amorphous Ge16S84 by r²SCAN (remark: a learned potential made the glass) → static k value 5.140
amorphous Hf$_{0.86}$Al$_{0.14}$O$_{1.53}$N$_{0.27}$ by r²SCAN (remark: a learned potential made the glass) → static k value 20.2
amorphous Si$_{0.83}$Ca$_{0.17}$O$_{0.79}$N$_{0.7}$ by r²SCAN (remark: a learned potential made the glass) → static k value 7.959
amorphous Sn75Zn18Ga7 oxide by r²SCAN (remark: a learned potential made the glass) → static k value 13.993
amorphous GeO$_{2}$–SiO$_{2}$ (58 mol% GeO$_{2}$, 42 mol% SiO$_{2}$) by r²SCAN (remark: a learned potential made the glass) → static k value 4.783
amorphous Ta$_{2}$O$_{5}$–Y$_{2}$O$_{3}$ (73 mol% Ta$_{2}$O$_{5}$, 27 mol% Y$_{2}$O$_{3}$) by r²SCAN (remark: a learned potential made the glass) → static k value 17.773
amorphous In$_{2}$O$_{3}$-Ga$_{2}$O$_{3}$ (molar ratio 65:35) by r²SCAN (remark: a learned potential made the glass) → static k value 14.614
amorphous Hf$_{0.68}$Al$_{0.2}$Zr$_{0.12}$O$_{1.2}$N$_{0.47}$ by r²SCAN (remark: a learned potential made the glass) → static k value 21.249